Calculated properties

crystal	method	E_f [eV per atom]	experiment
CdCl2-type CdBr2	vdW-DF3-opt2	-0.86	formation enthalpy -314.6 kJ/mol (298 K)